DFT results

Crystal & Symmetry & Case & Theory & Result \\
\hline
CsK$_{2}$HgF$_{6}$ & P2$_{1}$/c & - & r2SCAN meta-GGA & largest spin moment within a sphere 0.34 μB; best other order less best altermagnet -1.3 meV per magnetic atom \\
LiCrBr$_{4}$ & P2/m & sheet, N = 2 layers & vdW-DF-C09 & cleavage energy 0.39 J/m2 \\
kappa-Na$_{2}$Si$_{2}$O$_{5}$ & - & - & r2SCAN meta-GGA & mean electron effective mass 0.50 m_e \\
Cs$_{2}$GaH$_{3}$P$_{4}$O$_{14}$ & P2$_{1}$/c & - & r2SCAN meta-GGA & field gradient Vzz (Cs) -5.00 ×10²¹ V/m²; field gradient's asymmetry (Cs) 0.32; quadrupole coupling size (Cs) 0.414 MHz; highest NQR line (Cs) 0.088 MHz; field gradient Vzz (Ga) 1.32 ×10²¹ V/m²; field gradient's asymmetry (Ga) 0.45 \\